First-principles data

Ga2Cd2Au7 (C2/m, #12)
functional: r2SCAN
cell volume V: 411.3 Å³
number of formula units Z: 2

Ni5Li2O10 (C2/m, #12)
functional: r2SCAN+U
cell volume (Z = 2): 333.2 Å³

Zn2Ni2Y (I4/mmm, #139)
functional: r2SCAN
conventional cell volume: 315.2 Å³
number of atoms in the cell: 20
volume per atom: 15.76 Å³

Au4Sb (I4/m, #87)
functional: r2SCAN
volume of the unit cell (Z = 2): 190.3 Å³